| Compound | Functional | Specific interfacial energy [J/m²] |
|---|---|---|
| TaNi2/aluminum nitride (10-10) stack | r²SCAN | 2.66 |
| tantalum/aluminum antimonide (110) stack | r²SCAN | 0.89 |